Calculations on HfPbF6 in Cmme, no. 67 with r²SCAN (remark: has imaginary modes) yield a largest imaginary phonon frequency of -29 1/cm and a max. phonon frequency of 575 1/cm.